Calculations on SrCa3Pt2Cu2Al8 in Cm with r²SCAN yield a unit-cell volume of 646.0 Å³, a number of formula units Z of 2 and a volume per atom of 20.19 Å³.
With EAM (force field), we obtain for PdFe3 in C2/m a unit cell volume (Z = 4) of 201.7 Å³ and a volume per atom of 12.61 Å³.
Calculations on C4H6N4O3S2 in P-1 with r2SCAN+D3(BJ)-ATM yield a volume of the unit cell (Z = 2) of 402.2 Å³.
With r²SCAN, we obtain for Ti4SnC2Bi in P-6m2 a volume of the unit cell of 123.4 Å³ and a number of atoms in the cell of 8.
With r2SCAN-L, we obtain for In4AgNi in P4/mmm a unit cell volume (6 atoms) of 132.9 Å³.
With HSE, we obtain for SnSi3 in C2/m a unit-cell volume of 373.2 Å³ and a number of formula units Z of 4.
With r²SCAN, we obtain for Au3PdBa2Ge4 in P-4m2 a volume of the conventional unit cell (Z = 1) of 223.7 Å³.
With r²SCAN, we obtain for VSnBaN3 in P21/c a unit cell volume (Z = 4) of 422.6 Å³.